- TaSb7Se13 (R3m): r²SCAN+rVV10 depth of a free layer's highest filled level below the vacuum's 5.90 eV, step in the vacuum level across a free layer 0.77 eV, theoretical excess of a free layer's band gap over the crystal's 0.11 eV, net moment of a free layer 0 μB per nm², exfoliation energy 8.7 meV/Å²